Simulation summary

[PET-MAD-S 1.6 (machine-learned potential)] Ge3Sn3N8 (space group C2): conventional cell volume = 366.0 Å³, number of atoms in the cell = 28
[DFT-r2SCAN] B2PSb (space group C2/m): conventional cell volume (Z = 2) = 103.0 Å³
[PET-OMat-S (machine-learned potential)] Zr3AlC2 MAX phase (space group P63/mmc): conventional cell volume (12 atoms) = 192.1 Å³
[DFT-HSE06] RuPt2Al3 (space group P4/mmm): conventional cell volume (6 atoms) = 83.03 Å³
[DFT-PBEsol] Hf4ZnGaN2 (space group P-6m2): conventional cell volume (8 atoms) = 121.4 Å³, volume per atom = 15.17 Å³
[DFT-r2SCAN] pseudobrookite-type MgTi2O5: conventional cell volume (32 atoms) = 362.2 Å³
[DFT-r2SCAN] PbFeC2O6 (space group R-3m): conventional cell volume (hexagonal axes) = 355.6 Å³, number of formula units Z = 3
[RPBE] KNb3O8 (space group Cmcm): conventional cell volume (48 atoms) = 782.9 Å³, volume per atom = 16.31 Å³